DFT results

- CaNiO3 (I4/mcm), (100) facet, t_film = 7.6 Å: PBEsol+DMFT electronic specific heat coefficient Cel/T 4.970 mJ/(mol K²)
- Sc3CuC2 (P6_3/mmc): DFT (r2SCAN) ΔE_hull 127 meV/atom, cohesive energy Ec 5.63 eV atom⁻¹, N(EF) 0.06 per eV per atom, unrenormalized Sommerfeld coefficient γ0 0.78 mJ/(mol K²), density 4.05 g/cm³
- ScCo2Ga (Cmcm): PBEsol+DMFT electronic specific heat coefficient Cel/T 20.632 mJ/(mol K²)
- NbAl5 (Cm): PBEsol+DMFT electronic specific heat coefficient Cel/T 5.376 mJ/(mol K²)
- YPdCuGe2 (I-4m2): DFT (r2SCAN) ΔE_hull 0.0 meV/atom, cohesive energy Ec 4.67 eV atom⁻¹, N(EF) 0.32 per eV per atom, unrenormalized Sommerfeld coefficient γ0 3.80 mJ/(mol K²), density 7.69 g/cm³
- Ca8Pd2Al (C2/m): DFT (r2SCAN) ΔE_hull 69 meV/atom, cohesive energy Ec 2.89 eV atom⁻¹, N(EF) 0.59 per eV per atom, unrenormalized Sommerfeld coefficient γ0 15.3 mJ/(mol K²), density 2.72 g/cm³
- ZrNiSi4 (R-3m): PET-OMAD-S (machine-learned potential) entropy S at T = 298.15 K 135.36 J/(mol K)
- Ir4Sn3Si (Pm): DFT (r2SCAN) ΔE_hull 92 meV/atom, cohesive energy Ec 5.67 eV atom⁻¹, N(EF) 0.37 per eV per atom, unrenormalized Sommerfeld coefficient γ0 6.96 mJ/(mol K²), density 13.22 g/cm³, formation energy with SOC -0.275 eV atom⁻¹
- CsCu2PuCl8 (P-3m1): r2SCAN+rVV10 ΔE_hull 163 meV/atom, cohesive energy Ec 3.43 eV atom⁻¹, N(EF) 0.72 per eV per atom, unrenormalized Sommerfeld coefficient γ0 20.3 mJ/(mol K²), density 3.45 g/cm³, formation energy with SOC -1.505 eV atom⁻¹
- amorphous Ge36Se42S22: r2SCAN+rVV10 (remark: a learned potential made the glass) vibrational entropy S_vib at 300 K 4.38 k_B per atom, zero point energy EZP 33.1 meV/atom
- Pd9Ga2Sb (P4/mmm): DFT (r2SCAN) ΔE_hull 43 meV/atom, cohesive energy Ec 4.20 eV atom⁻¹, N(EF) 0.67 per eV per atom, unrenormalized Sommerfeld coefficient γ0 19.0 mJ/(mol K²), density 11.12 g/cm³, formation energy with SOC -0.436 eV atom⁻¹
- ZrPdZn (P-62m): DFT (r2SCAN) ΔE_hull 0.0 meV/atom, cohesive energy Ec 4.35 eV atom⁻¹, N(EF) 0.60 per eV per atom, unrenormalized Sommerfeld coefficient γ0 4.29 mJ/(mol K²), density 8.45 g/cm³
- V2WMo (Fm-3m): r2SCAN, quasi-harmonic to first order, at constant pressure, with the electrons' part, if any Cp(300 K) from r2SCAN 94.4 J/(mol K)
- Sc2CoSn2 (I4_1/amd): DFT (r2SCAN) ΔE_hull 69 meV/atom, cohesive energy Ec 4.35 eV atom⁻¹, N(EF) 0.31 per eV per atom, unrenormalized Sommerfeld coefficient γ0 3.65 mJ/(mol K²), density 6.34 g/cm³, formation energy with SOC -0.494 eV atom⁻¹
- WNiP2 (P6_3/mmc): DFT (r2SCAN) lattice vibrational entropy at 50 K 5.6 J/(mol K), lattice vibrational entropy at 100 K 24.4 J/(mol K), lattice vibrational entropy at 200 K 64.8 J/(mol K), lattice vibrational entropy at 298 K 96.8 J/(mol K), lattice vibrational entropy at 600 K 161.2 J/(mol K), lattice vibrational entropy at 1000 K 211.2 J/(mol K)
- LaNiSiN (P4/nmm): PET-OMAD-S (machine-learned potential) lowest zone-centre optic mode frequency (negative when imaginary) 61.41 cm^-1, average linear CTE at 300 K 14.36 ppm/°C, Grüneisen γ(300 K) 2.293, isobaric heat capacity Cp at T = 300 K 88.00 J/(mol K), entropy S at T = 298.15 K 109.88 J/(mol K)